DFT results

Compound  Space group  Functional  Result
SrBePF  P4/nmm  DFT (r2SCAN)  energy above the convex hull 0.0 meV per atom; crystal binding energy relative to isolated atoms 4.60 eV per atom; calculated density 3.73 g/cm^3
MnHf(SO4)3  R3c  r²SCAN+U  energy above the convex hull 0.0 meV per atom; calculated density 3.36 g/cm^3; E_form (SOC) -2.066 eV per atom